Simulation summary

r²SCAN run on TaV2W3 in P4/mmm finished: width of the hyperbolic frequency range = 0.00 eV, mean ε2 over 800–2500 nm (interband only, no Drude term) = 26
r2SCAN with HSE06 band edges run on BaSi6ON8 in #44, Mn incorporated on the Si sublattice, 8e site (0.2, 0.34, 0.97) finished: (-1/0) level relative to the valence band maximum = 2.41 eV, (-1/0) level's depth below the conduction band minimum = 3.22 eV, (-2/-1) level relative to the valence band maximum = 3.13 eV, (-2/-1) level's depth below the conduction band minimum = 2.50 eV, (-3/-2) level relative to the valence band maximum = 5.43 eV
r²SCAN run on In2Ni3Mg2 in #160 finished: Ni 3d projected DOS at the Fermi level (states/eV per Ni atom) = 0.37, In 5s projected DOS at the Fermi level (states/eV per In atom) = 0.051, In 5p projected DOS at the Fermi level (states/eV per In atom) = 0.39
PET-OMat-S (machine-learned potential) run on AlGaP2 in #11, neutral vacancy on the P sublattice (next to 1 Al, 2 Ga and 1 P), 32 atoms per supercell, pure elements as reference finished: formation energy = 2.48 eV
r²SCAN run on Cu12Sb3AsS16 in #38 finished: E_f = -0.30 eV per atom
r²SCAN run on lanthanum aluminate (LaAlO3) in #74, temperature: 600 finished: κ_L,c(600 K) from DFT (r2SCAN) + phonon BTE = 5.90 W m-1 K-1
GGA-PBEsol run on Ti2PbSr3O9 in #164, with the lattice vectors of Sr3PbSn2O9 finished: E_onset (α = 10 μm⁻¹) = 2.564 eV, reflectance at 589 nm = 23.45 %, n at 589 nm = 2.878, Im(ñ) at 589 nm = 0.010, n at 193 nm = 1.799, Im(ñ) at 193 nm = 1.203
r2SCAN+rVV10 with HSE06 band edges run on Ga2BaSe4 in #66, vacancy on the Ba sublattice, optimal growth conditions for forming the defect (remark: further charges may be stable) finished: formation energy (charge 0, Fermi level at VBM) = 2.47 eV, formation energy (charge -1, Fermi level at VBM) = 2.92 eV, formation energy (charge -2, Fermi level at VBM) = 3.81 eV
r²SCAN run on Cd5FeZr6 in #71 finished: average DOS within approximately ±0.4 eV of the Fermi level = 0.695 states/eV per atom
GGA-PBEsol run on AlFe2Ti3 in #123, (101) facet, 11.1 Å thick finished: theoretical bandgap energy = 0.00 eV
r²SCAN run on RhFeTi2 in #123 finished: small-sphere absorption in water over the 400–700 nm range = 11 μm²/μm³, small-sphere absorption in water over the 700–1350 nm range = 4.7 μm²/μm³
r²SCAN run on RuTeSe in #198, absolute temperature 600 K finished: κ_L = 7.5 W m-1 K-1, isotope-pure lattice thermal conductivity (LTC) = 7.9 W m-1 K-1, lattice thermal conductivity at a grain size of 100 nm = 5.3 W m-1 K-1, lattice contribution to the thermal diffusivity = 3.7 mm²/s, isochoric volumetric heat capacity = 2.04 MJ/(m³ K), heat-capacity-weighted relative anharmonic linewidth (% of phonon frequency) = 0.52
r²SCAN run on AlGaPd4Sc2 in #164 finished: avg. Bader charge (Sc) = 1.67 e, avg. Bader charge (Pd) = -1.31 e, avg. Bader charge (Ga) = 0.31 e, avg. Bader charge (Al) = 1.60 e
r²SCAN run on AgMnF6 in #148, with the lattice vectors of ReAgF6 finished: theoretical bandgap energy = 0.00 eV
HSE run on CuScSnSe3 in Pnma finished: theoretical minimum vertical gap between the valence and conduction bands = 2.11 eV, theoretical band gap with SOC = 1.96 eV, theoretical smallest same-k valence-to-conduction gap with SOC = 2.02 eV
r²SCAN run on AgTi4P6O24 in #2 finished: modulus of rigidity = 44.0 GPa, Young's modulus of elasticity = 109 GPa, Poisson's ratio ν = 0.24, mass per unit volume = 3.21 g cm⁻³, bulk modulus B = 67.7 GPa, universal elastic anisotropy (A_U) = 1.2
r2SCAN+U run on PuK4F10 in #12 finished: net spin moment = 0.00 μ_B/atom
r²SCAN run on ZnSrF4 in #88, absolute temperature 300 K finished: 3rd-order/2nd-order force ratio in percent for thermal displacements with classical statistics = 26, 100 × τ_4ph⁻¹/τ_total⁻¹ for heat-carrying modes = 18, percentage of κ_lat carried by phonon coherences = 24
r2SCAN+rVV10 run on SnAl2O5 in #2 finished: mass per unit volume = 4.89 g cm⁻³, formation energy ΔE_cp relative to the most competing phases = 96 meV per atom, atomisation energy per atom = 5.89 eV per atom
r²SCAN run on V4NiS8 in #12, (31-2) facet, terminated by a half layer of S over S and V, from the bulk band edges finished: surface ionization energy = 5.55 eV
G0W0 with spin-orbit coupling run on Cs2SHI in #11 finished: theoretical bandgap energy = 5.93 eV
r2SCAN+rVV10 run on NpCl4F in #87 finished: modulus of the Np atomic spin moment with SO coupling = 1.86 μB
r2SCAN+rVV10 run on CsSb2S4 in #2 finished: E_above_hull = 0.0 meV per atom, atomisation energy per atom = 3.32 eV per atom, mass per unit volume = 4.25 g cm⁻³, SOC-corrected formation energy = -0.646 eV per atom
r²SCAN run on Sn3Rh9Y3As2 in #189 finished: mean ε2 over 800–2500 nm (interband only, no Drude term) = 32
r²SCAN run on InFe2Sc2 in #12 finished: small-sphere absorption in water over the 400–700 nm range = 15 μm²/μm³, small-sphere absorption in water over the 700–1350 nm range = 5.2 μm²/μm³
r2SCAN+rVV10 run on PuLaTl2S4 in #10 finished: modulus of the Pu atomic spin moment with SO coupling = 4.53 μB
r2SCAN+rVV10 with HSE06 band edges run on palladium selenite (PdSeO3) in #12, interstitial O (remark: further charges may be stable) finished: zero-phonon line for electron capture in charge state +1 = 1.53 eV, d_FC (electron capture, initial charge state +1) = 0.90 eV, peak emission energy E_em for electron capture at charge +1 (if radiative) = 0.63 eV, FWHM at 300 K of the luminescence from electron capture by a centre of charge +1 = 0.52 eV
r²SCAN run on AlInCu2SeS3 in #1 (remark: signs depend on the cell's orientation) finished: piezoelectric stress constant (e21) = -0.06 C/m², piezoelectric stress constant (e22) = -0.04 C/m², piezoelectric stress constant (e23) = -0.03 C/m², piezoelectric stress constant (e24) = 0.00 C/m², piezoelectric stress constant (e25) = 0.18 C/m², piezoelectric stress constant (e26) = 0.01 C/m²
r²SCAN run on InYTe2 in #166 finished: atomic volume = 34.1 A^3/atom
r2SCAN+U run on MnNiLiO4 in #74 finished: electron m* (∥ a) = 1.7 m₀, m_e*[010] = 2.3 m₀, electron effective mass along the c axis = 4.1 m₀
r2SCAN+rVV10 run on Ni5Mn in #65, shear strain of +3.38% between the [100] and [010] directions finished: net spin moment = 1.17 μ_B/atom
r²SCAN run on AlGa7Li5NaSb2Te12 in #1 finished: atomic volume = 30.3 A^3/atom